Calculated properties

Task: estimate the r2SCAN+rVV10 result for amorphous Al2O3/Ga2O3-doped ZnO (15 mol% Al2O3 and 4.8 mol% Ga2O3) (remark: a learned potential made the glass).
Answer: dens. 4.854 g/cm3, Young's modulus E 104 GPa, cation coordination number (mean) 4.20, average nearest-neighbor bond length 1.924 Å and energy of formation -2.07 eV per atom